Simulation summary

With DFT-r2SCAN, we obtain for Fe2IrNb (P4/mmm) a wavelength of the reflectance dip of 420 nm and a reflectivity at the dip of 57 %.
Calculations on OSe2SnY (P4/nmm) with r2SCAN+rVV10 yield a wavelength of the reflectance dip of 620 nm and a reflectivity at the dip of 15 %.
Calculations on AlCuPdTi (F-43m) with DFT-r2SCAN yield a wavelength of the reflectance dip of 420 nm and a reflectivity at the dip of 37 %.
With DFT-r2SCAN, we obtain for Mn2NbSi (Fm-3m) a wavelength of the reflectance dip of 630 nm and a reflectivity at the dip of 46 %.
With DFT-r2SCAN, we obtain for Ca2LaPdSr (P4/mmm) a wavelength of the reflectance dip of 580 nm and a reflectivity at the dip of 56 %.
Calculations on Ga4Mg3Pd2Zn2 (P-3m1) with DFT-r2SCAN yield a wavelength of the reflectance dip of 580 nm and a reflectivity at the dip of 58 %.
With DFT-r2SCAN, we obtain for Ba2In3Sn2 (C2/m) a wavelength of the reflectance dip of 620 nm and a reflectivity at the dip of 55 %.
Calculations on PtSi (P63/mmc) with DFT-r2SCAN yield a wavelength of the reflectance dip of 630 nm and a reflectivity at the dip of 46 %.